Calculated properties

We ran HISS on CdGa2Se4 in P-42m (on the lattice of ZnGa2Se4) and found that its frequency of the lowest Γ-point optical mode (negative values denote imaginary frequencies) is 62.71 cm^-1.
We ran r2SCAN + spin-orbit coupling on ZrTi2Ni2Pd2As4 in Pm (remark: The undoped crystal's own electrons and holes change the coefficient by 10 μV/K or more up to 10²⁰ per cm³ at 300 K, up to 10²¹ at 600 K and up to 10²¹ at 900 K, and the second set's often at heavier doping and lower temperature too. Those values, of which some even have their sign reversed, hang on the overlap, and on giving electrons and holes the same relaxation time. r2SCAN can close a real gap. HSE06 gives these bands no gap) and found that its intrinsic electron or hole concentration at 300 K is 2e+20 per cm³, its intrinsic electron or hole concentration at 600 K is 4.3e+20 per cm³ and its intrinsic electron or hole concentration at 900 K is 7.5e+20 per cm³.
When LiWMoO3(PO4)2 in Cm is calculated with r2SCAN+U shifted to the HSE06 gap, the computed optical absorption onset relative to Eg is 0.23 eV, the direct absorption onset at α = 10 μm⁻¹ is 2.75 eV, the 589 nm absorption coefficient due to k-conserving transitions is 0.00 per μm and the ideal solar conversion efficiency of a 0.5 micron thick PV cell without phonon-assisted absorption is 7.2 %.
We ran r²SCAN on MgHfPdAg in F-43m and found that its mean atomic volume is 17.8 Å^3/atom.
We ran BEEF-vdW on a (001)-oriented surface of CdSn4Te5 in I4/mmm (t_film = 15.5 Å) (remark: doubtful) and found that its work function Φ is 4.57 eV.
When the Re_Mg defect (4-fold site) in magnesium boron nitride in P4/mmm (substituted fraction x = 1/24) is calculated with PBEsol (remark: doubtful), the substitution energy E_sub is 3.70 eV.
When Sc4Ni2PdAg in R-3m is calculated with r²SCAN, the lightness (L*) is 71, the colour parameter a* is -1, the b* is 8 and the chroma (C*ab) is 8.
When Cs2Nb3O5Cl7 in C2/c is calculated with r2SCAN+rVV10, the 3p-projected electron count per Cl site in the occupied bands is 5.5 and the occupied Cl 3p band center relative to the valence band maximum is -1.14 eV.